Simulation summary

r2SCAN+U+rVV10 run on trigonal VCuRb2Br6 (P-3m1) finished: convex hull distance ΔE_hull = 7 meV per atom, total density of states (TDOS) at EF = 0.14 per eV per atom, unrenormalised electronic heat capacity coefficient = 3.4 mJ/(mol K²), mass per unit volume = 4.46 g cm⁻³
DFT-r2SCAN run on LaY2Ni6 (P6/mmm) finished: convex hull distance ΔE_hull = 35 meV per atom, cohesive energy Ec = 4.76 eV per atom, total density of states (TDOS) at EF = 0.40 per eV per atom, unrenormalised electronic heat capacity coefficient = 8.46 mJ/(mol K²), mass per unit volume = 6.96 g cm⁻³
PBEsol+DMFT run on Sc3CoAg2 (P4/mmm), on the lattice of Sc3CoCu2 finished: Sommerfeld coefficient γ = 11.316 mJ/(mol K²)
DFT-r2SCAN run on Al2O3 (R-3) finished: third-law entropy at 298.15 K = 51.35 J/(mol K) [measured: Al2O3 (phase not stated): standard entropy = 50.94 J/(mol K) (298 K)]
r2SCAN+rVV10 run on monoclinic Ca6TeSe5 (C2/m) finished: phonon contribution to the entropy (T = 50 K) = 41 J/(mol K), phonon contribution to the entropy (T = 100 K) = 145 J/(mol K), phonon contribution to the entropy (T = 200 K) = 314 J/(mol K), phonon contribution to the entropy (T = 298 K) = 425 J/(mol K), phonon contribution to the entropy (T = 600 K) = 629 J/(mol K), phonon contribution to the entropy (T = 1000 K) = 781 J/(mol K)
DFT-r2SCAN run on AgMgZnF6 (C2/c) finished: phonon contribution to the entropy (T = 50 K) = 17.1 J/(mol K), phonon contribution to the entropy (T = 100 K) = 60.3 J/(mol K), phonon contribution to the entropy (T = 200 K) = 150.3 J/(mol K), phonon contribution to the entropy (T = 298 K) = 221.4 J/(mol K), phonon contribution to the entropy (T = 600 K) = 365.4 J/(mol K), phonon contribution to the entropy (T = 1000 K) = 477.0 J/(mol K)
DFT-PBEsol run on rhombohedral Ga2O3 (R3m) finished: third-law entropy at 298.15 K = 91.45 J/(mol K) [measured: Ga2O3 (β, monoclinic, C2/m): standard entropy = 85 J/(mol K)]
PBEsol+DMFT run on monoclinic MoWZrN2 (010) surface (Cc), 7.8 Å thin film finished: Sommerfeld coefficient γ = 5.880 mJ/(mol K²)
DFT-r2SCAN run on hexagonal In9Ir2Ba (P6/mmm) finished: heat capacity Cv at 50 K = 161 J/(mol K), heat capacity Cv at 100 K = 245 J/(mol K), heat capacity Cv at 200 K = 283 J/(mol K), heat capacity Cv at 298 K = 292 J/(mol K), heat capacity Cv at 600 K = 298 J/(mol K), heat capacity Cv at 1000 K = 299 J/(mol K)
DFT-r2SCAN run on Na5GdMo4O16 (I41/a) finished: phonon contribution to the entropy (T = 50 K) = 47 J/(mol K), phonon contribution to the entropy (T = 100 K) = 169 J/(mol K), phonon contribution to the entropy (T = 200 K) = 406 J/(mol K), phonon contribution to the entropy (T = 298 K) = 590 J/(mol K), phonon contribution to the entropy (T = 600 K) = 978 J/(mol K), phonon contribution to the entropy (T = 1000 K) = 1290 J/(mol K)
DFT-r2SCAN run on ScRhPtCu (Pmmm) finished: convex hull distance ΔE_hull = 0.0 meV per atom, cohesive energy Ec = 5.55 eV per atom, total density of states (TDOS) at EF = 0.50 per eV per atom, unrenormalised electronic heat capacity coefficient = 4.68 mJ/(mol K²), mass per unit volume = 11.49 g cm⁻³, energy of formation including the spin-orbit interaction = -0.778 eV per atom
PBEsol+DMFT run on Nb3W3PtAl (R3) finished: Sommerfeld coefficient γ = 24.488 mJ/(mol K²)